PET-OMAD-S (machine-learned potential) predicts that CsCl-type IrGa (space group Pm-3m) has a mean linear expansion coefficient α at 300 K of 10.50 ppm/K, a Gruneisen gamma at 300 K of 2.418, a heat capacity C_p at 300 K of 48.70 J/(mol K) and a 298.15 K entropy of 72.00 J/(mol K).